First-principles data

## scheelite-type ZrSiO4
rigid-ion Morse (force field) results
volume of the conventional unit cell (24 atoms): 238.4 Å³
volume per atom: 9.935 Å³

## ZrAsP (Pmma)
r2SCAN results
volume of the conventional unit cell: 214.9 Å³
number of formula units Z: 4